* LiAgIrF6 (C2/c): r2SCAN meta-GGA electric field gradient (EFG) Vzz at lithium nuclei 0.037 ×10²¹ V/m², Li quadrupolar coupling constant CQ (absolute value) 0.035 MHz, frequency of the uppermost Li NQR line 0.019 MHz, electric field gradient (EFG) Vzz at silver nuclei -3.95 ×10²¹ V/m², quadrupole asymmetry parameter for silver 0.74
* Ga5RhY3 (P-62m, no. 189): r2SCAN meta-GGA electric field gradient (EFG) Vzz at yttrium nuclei -3.95 ×10²¹ V/m², quadrupole asymmetry parameter for yttrium 0.50, electric field gradient (EFG) Vzz at rhodium nuclei -0.85 ×10²¹ V/m², quadrupole asymmetry parameter for rhodium 0.00
* NbFeEuCaO6 (F-43m, no. 216): r²SCAN+U electric field gradient (EFG) Vzz at calcium nuclei 0.00 ×10²¹ V/m², electric field gradient (EFG) Vzz at europium nuclei 0.00 ×10²¹ V/m², electric field gradient (EFG) Vzz at iron nuclei 0.00 ×10²¹ V/m², electric field gradient (EFG) Vzz at niobium nuclei 0.00 ×10²¹ V/m², electric field gradient (EFG) Vzz at oxygen nuclei 0.35 ×10²¹ V/m², quadrupole asymmetry parameter for oxygen 0.18
* ThAsO4Cl (C2/m, no. 12): r2SCAN meta-GGA electric field gradient (EFG) Vzz at thorium nuclei 5.81 ×10²¹ V/m², quadrupole asymmetry parameter for thorium 0.24, Th quadrupolar coupling constant CQ (absolute value) 437 MHz, frequency of the uppermost Th NQR line 130 MHz, electric field gradient (EFG) Vzz at arsenic nuclei 6.13 ×10²¹ V/m², quadrupole asymmetry parameter for arsenic 0.53
* Ga2FeTeO8 (Cmmm, no. 65): r²SCAN+U electric field gradient (EFG) Vzz at tellurium nuclei 1.53 ×10²¹ V/m², quadrupole asymmetry parameter for tellurium 0.36
* Au2YSi (Pnma, no. 62): r2SCAN meta-GGA electric field gradient (EFG) Vzz at yttrium nuclei 3.01 ×10²¹ V/m², quadrupole asymmetry parameter for yttrium 0.15, electric field gradient (EFG) Vzz at silicon nuclei 1.76 ×10²¹ V/m², quadrupole asymmetry parameter for silicon 0.72
* Rb2PtAs2S6 (P-3): r²SCAN+rVV10 electric field gradient (EFG) Vzz at rubidium nuclei -2.10 ×10²¹ V/m², quadrupole asymmetry parameter for rubidium 0.00, Rb quadrupolar coupling constant CQ (absolute value) 6.78 MHz, frequency of the uppermost Rb NQR line 3.39 MHz, electric field gradient (EFG) Vzz at arsenic nuclei -19.5 ×10²¹ V/m², quadrupole asymmetry parameter for arsenic 0.00
* ZnAu6Cu5 (P2/m, no. 10): r2SCAN meta-GGA electric field gradient (EFG) Vzz at zinc nuclei -0.66 ×10²¹ V/m², quadrupole asymmetry parameter for zinc 0.27, Zn quadrupolar coupling constant CQ (absolute value) 1.94 MHz, frequency of the uppermost Zn NQR line 0.573 MHz
* CuYCaTeS2 (Cmcm, no. 63): r2SCAN meta-GGA electric field gradient (EFG) Vzz at calcium nuclei -1.61 ×10²¹ V/m², quadrupole asymmetry parameter for calcium 0.16, Ca quadrupolar coupling constant CQ (absolute value) 1.59 MHz, frequency of the uppermost Ca NQR line 0.339 MHz, electric field gradient (EFG) Vzz at yttrium nuclei 4.61 ×10²¹ V/m², quadrupole asymmetry parameter for yttrium 0.41
* RhCoCsCl6 (C2, no. 5): r²SCAN+U+rVV10 electric field gradient (EFG) Vzz at cesium nuclei -9.82 ×10²¹ V/m², quadrupole asymmetry parameter for cesium 0.01, Cs quadrupolar coupling constant CQ (absolute value) 0.814 MHz, frequency of the uppermost Cs NQR line 0.175 MHz, electric field gradient (EFG) Vzz at cobalt nuclei 8.44 ×10²¹ V/m², quadrupole asymmetry parameter for cobalt 0.02
* Bi2Ba3 (P-3m1, no. 164): r²SCAN+rVV10 electric field gradient (EFG) Vzz at bismuth nuclei -0.44 ×10²¹ V/m², quadrupole asymmetry parameter for bismuth 0.00, Bi quadrupolar coupling constant CQ (absolute value) 4.48 MHz, frequency of the uppermost Bi NQR line 0.747 MHz
* AgBiPdF6 (P42nm): r2SCAN meta-GGA electric field gradient (EFG) Vzz at silver nuclei 4.25 ×10²¹ V/m², quadrupole asymmetry parameter for silver 0.79, electric field gradient (EFG) Vzz at bismuth nuclei 8.65 ×10²¹ V/m², quadrupole asymmetry parameter for bismuth 0.97, Bi quadrupolar coupling constant CQ (absolute value) 88.2 MHz, frequency of the uppermost Bi NQR line 13.5 MHz
* In4La3Si (I4/mcm, no. 140): r2SCAN meta-GGA electric field gradient (EFG) Vzz at indium nuclei 6.15 ×10²¹ V/m², quadrupole asymmetry parameter for indium 0.60, In quadrupolar coupling constant CQ (absolute value) 115 MHz, frequency of the uppermost In NQR line 18.6 MHz, electric field gradient (EFG) Vzz at silicon nuclei 0.29 ×10²¹ V/m², quadrupole asymmetry parameter for silicon 0.00
* ZrAuRbTe3 (P2_1/m, no. 11): r²SCAN+rVV10 electric field gradient (EFG) Vzz at rubidium nuclei -2.04 ×10²¹ V/m², quadrupole asymmetry parameter for rubidium 0.46, Rb quadrupolar coupling constant CQ (absolute value) 6.58 MHz, frequency of the uppermost Rb NQR line 3.40 MHz, electric field gradient (EFG) Vzz at zirconium nuclei -4.98 ×10²¹ V/m², quadrupole asymmetry parameter for zirconium 0.17
* (C10H10N2)(C4O4) (P-1): r²SCAN+rVV10 electric field gradient (EFG) Vzz at nitrogen nuclei -2.98 ×10²¹ V/m², quadrupole asymmetry parameter for nitrogen 0.41, N quadrupolar coupling constant CQ (absolute value) 1.47 MHz, frequency of the uppermost N NQR line 1.26 MHz
* W2AlCuO8 (P2/c, no. 13): r2SCAN meta-GGA electric field gradient (EFG) Vzz at copper nuclei 1.28 ×10²¹ V/m², quadrupole asymmetry parameter for copper 0.45, Cu quadrupolar coupling constant CQ (absolute value) 6.81 MHz, frequency of the uppermost Cu NQR line 3.52 MHz, electric field gradient (EFG) Vzz at aluminum nuclei -1.10 ×10²¹ V/m², quadrupole asymmetry parameter for aluminum 0.54
* SrGe (strontium monogermanide) (Cmcm, no. 63): r2SCAN meta-GGA electric field gradient (EFG) Vzz at germanium nuclei -10.9 ×10²¹ V/m², quadrupole asymmetry parameter for germanium 0.73, Ge quadrupolar coupling constant CQ (absolute value) 51.5 MHz, frequency of the uppermost Ge NQR line 8.20 MHz
* Hg2NaIO6 (R-3, no. 148): r2SCAN meta-GGA electric field gradient (EFG) Vzz at oxygen nuclei 13.6 ×10²¹ V/m², quadrupole asymmetry parameter for oxygen 0.52, O quadrupolar coupling constant CQ (absolute value) 8.41 MHz, frequency of the uppermost O NQR line 2.41 MHz
* Ba2NpO5 (C2/c): r²SCAN+U electric field gradient (EFG) Vzz at barium nuclei 11.8 ×10²¹ V/m², quadrupole asymmetry parameter for barium 0.23, Ba quadrupolar coupling constant CQ (absolute value) 67.6 MHz, frequency of the uppermost Ba NQR line 34.1 MHz
* PbYbBr4 (P2/m): r²SCAN+rVV10 electric field gradient (EFG) Vzz at lead nuclei 2.16 ×10²¹ V/m², quadrupole asymmetry parameter for lead 0.26
* Cd2Rb2Te2Se (C2/m, no. 12): r²SCAN+rVV10 electric field gradient (EFG) Vzz at tellurium nuclei -14.4 ×10²¹ V/m², quadrupole asymmetry parameter for tellurium 0.58, electric field gradient (EFG) Vzz at selenium nuclei 29.7 ×10²¹ V/m², quadrupole asymmetry parameter for selenium 0.10
* MgZnSeS (R3m): r2SCAN meta-GGA electric field gradient (EFG) Vzz at magnesium nuclei 0.39 ×10²¹ V/m², quadrupole asymmetry parameter for magnesium 0.00, Mg quadrupolar coupling constant CQ (absolute value) 1.89 MHz, frequency of the uppermost Mg NQR line 0.567 MHz, electric field gradient (EFG) Vzz at zinc nuclei -0.85 ×10²¹ V/m², quadrupole asymmetry parameter for zinc 0.00
* ScTi5Ir6 (Immm): r2SCAN meta-GGA electric field gradient (EFG) Vzz at scandium nuclei -1.86 ×10²¹ V/m², quadrupole asymmetry parameter for scandium 0.27, Sc quadrupolar coupling constant CQ (absolute value) 9.90 MHz, frequency of the uppermost Sc NQR line 2.11 MHz
* Ag2LaSr (Amm2, no. 38): r2SCAN meta-GGA electric field gradient (EFG) Vzz at strontium nuclei -2.45 ×10²¹ V/m², quadrupole asymmetry parameter for strontium 0.54, Sr quadrupolar coupling constant CQ (absolute value) 18.0 MHz, frequency of the uppermost Sr NQR line 2.93 MHz, electric field gradient (EFG) Vzz at lanthanum nuclei 3.84 ×10²¹ V/m², quadrupole asymmetry parameter for lanthanum 0.35
* PdSr6Ba2 (Fm-3m, no. 225): r2SCAN meta-GGA electric field gradient (EFG) Vzz at barium nuclei 0.00 ×10²¹ V/m², electric field gradient (EFG) Vzz at strontium nuclei -3.71 ×10²¹ V/m², quadrupole asymmetry parameter for strontium 0.00, Sr quadrupolar coupling constant CQ (absolute value) 27.4 MHz, frequency of the uppermost Sr NQR line 4.56 MHz, electric field gradient (EFG) Vzz at palladium nuclei 0.00 ×10²¹ V/m²
* MnAg2GeS4 (I-42m, no. 121): r2SCAN meta-GGA electric field gradient (EFG) Vzz at silver nuclei -5.63 ×10²¹ V/m², quadrupole asymmetry parameter for silver 0.00, electric field gradient (EFG) Vzz at manganese nuclei 4.11 ×10²¹ V/m², quadrupole asymmetry parameter for manganese 0.00, Mn quadrupolar coupling constant CQ (absolute value) 32.8 MHz, frequency of the uppermost Mn NQR line 9.83 MHz
* LiSmGe (P-62m): r2SCAN meta-GGA electric field gradient (EFG) Vzz at lithium nuclei 0.05 ×10²¹ V/m², quadrupole asymmetry parameter for lithium 0.35, Li quadrupolar coupling constant CQ (absolute value) 0.047 MHz, frequency of the uppermost Li NQR line 0.024 MHz
* SnCuMg2 (P2_1/m, no. 11): r2SCAN meta-GGA electric field gradient (EFG) Vzz at copper nuclei 1.93 ×10²¹ V/m², quadrupole asymmetry parameter for copper 0.11, Cu quadrupolar coupling constant CQ (absolute value) 10.3 MHz, frequency of the uppermost Cu NQR line 5.15 MHz, electric field gradient (EFG) Vzz at tin nuclei 11.5 ×10²¹ V/m², quadrupole asymmetry parameter for tin 0.51
* ScSrRbCl6 (P-31c, no. 163): r²SCAN+rVV10 electric field gradient (EFG) Vzz at chlorine nuclei 4.88 ×10²¹ V/m², quadrupole asymmetry parameter for chlorine 0.52, Cl quadrupolar coupling constant CQ (absolute value) 9.63 MHz, frequency of the uppermost Cl NQR line 5.02 MHz
* Rh2ZnGa2 (P4/mbm): r2SCAN meta-GGA electric field gradient (EFG) Vzz at rhodium nuclei -2.83 ×10²¹ V/m², quadrupole asymmetry parameter for rhodium 0.40, electric field gradient (EFG) Vzz at zinc nuclei 9.41 ×10²¹ V/m², quadrupole asymmetry parameter for zinc 0.00, Zn quadrupolar coupling constant CQ (absolute value) 27.8 MHz, frequency of the uppermost Zn NQR line 8.33 MHz
* Co3O2F4 (P2_1/c, no. 14): r²SCAN+U electric field gradient (EFG) Vzz at oxygen nuclei -4.95 ×10²¹ V/m², quadrupole asymmetry parameter for oxygen 0.42, O quadrupolar coupling constant CQ (absolute value) 3.06 MHz, frequency of the uppermost O NQR line 0.890 MHz
* Zr4As3 (I-43d): r2SCAN meta-GGA electric field gradient (EFG) Vzz at zirconium nuclei 1.97 ×10²¹ V/m², quadrupole asymmetry parameter for zirconium 0.00, Zr quadrupolar coupling constant CQ (absolute value) 8.40 MHz, frequency of the uppermost Zr NQR line 2.52 MHz, electric field gradient (EFG) Vzz at arsenic nuclei 8.10 ×10²¹ V/m², quadrupole asymmetry parameter for arsenic 0.00